First-principles data

Formula  Symmetry  Method  Result
O12Pb4TiZr3  No. 6  r²SCAN  electron density-of-states effective mass 4.3 mₑ; CB effective density of states at room temperature 2.3e+20 cm⁻³; energy separation between the two lowest conduction bands 0.07 eV; hole effective mass 0.81 mₑ; valence-band density-of-states effective mass 1.3 mₑ; effective density of states at the valence band edge at room temperature 3.8e+19 cm⁻³
CeCuNTe  No. 129  r²SCAN  electron density-of-states effective mass 17 mₑ; CB effective density of states at room temperature 1.7e+21 cm⁻³; energy separation between the two lowest conduction bands 0.00 eV; hole effective mass 0.56 mₑ; valence-band density-of-states effective mass 1.2 mₑ; effective density of states at the valence band edge at room temperature 3.4e+19 cm⁻³
BeH3Rb  No. 14  r²SCAN  electron density-of-states effective mass 2.0 mₑ; CB effective density of states at room temperature 6.9e+19 cm⁻³; energy separation between the two lowest conduction bands 0.09 eV; hole effective mass 1.4 mₑ; valence-band density-of-states effective mass 1.5 mₑ; effective density of states at the valence band edge at room temperature 4.6e+19 cm⁻³
Rb2SnI2Br4  I4/m  r2SCAN+rVV10  electron density-of-states effective mass 0.42 mₑ; CB effective density of states at room temperature 6.9e+18 cm⁻³; energy separation between the two lowest conduction bands 3.74 eV; hole effective mass 1.5 mₑ; valence-band density-of-states effective mass 4.4 mₑ; effective density of states at the valence band edge at room temperature 2.4e+20 cm⁻³
Ca2NiNb2O8  C2/c  r2SCAN+U  electron density-of-states effective mass 5.0 mₑ; CB effective density of states at room temperature 2.8e+20 cm⁻³; energy distance to the next-lowest conduction band with the same spin orientation 0.00 eV; energy offset to the CBM of the other spin channel 0.28 eV; hole effective mass 4.5 mₑ; valence-band density-of-states effective mass 4.0 mₑ
KO7SeV2  No. 62  r2SCAN+U  electron density-of-states effective mass 5.9 mₑ; CB effective density of states at room temperature 3.6e+20 cm⁻³; energy distance to the next-lowest conduction band with the same spin orientation 0.00 eV; valence-band density-of-states effective mass 24 mₑ; effective density of states at the valence band edge at room temperature 2.9e+21 cm⁻³; separation of the two highest valence bands in the VBM spin channel 0.00 eV
N6Nd2Pm3Pr  No. 12  r²SCAN  electron density-of-states effective mass 0.38 mₑ; CB effective density of states at room temperature 5.8e+18 cm⁻³; energy separation between the two lowest conduction bands 1.13 eV; hole effective mass 0.46 mₑ; valence-band density-of-states effective mass 1.2 mₑ; effective density of states at the valence band edge at room temperature 3.4e+19 cm⁻³
Br6MoRbTl  No. 163  r2SCAN+U+rVV10  electron density-of-states effective mass 1.8 mₑ; CB effective density of states at room temperature 6.3e+19 cm⁻³; energy distance to the next-lowest conduction band with the same spin orientation 0.00 eV; energy offset to the CBM of the other spin channel 2.78 eV; hole effective mass 15 mₑ; valence-band density-of-states effective mass 12 mₑ